compound, symmetry, method, "theoretical energy gap, corrected for any spin-orbit coupling, minus the depth of the self-trapped electron state below the CBM [eV]"
cubic CsRbNaTlF₆, F-43m, "derived from HSE06, and from the study of self-trapping (r2SCAN, with the carrier's self-interaction removed), with any spin-orbit correction", 2.53
monoclinic KAlTiGeO₆, C2, "derived from HSE06, and from the study of self-trapping (r2SCAN, with the carrier's self-interaction removed), with any spin-orbit correction", 3.48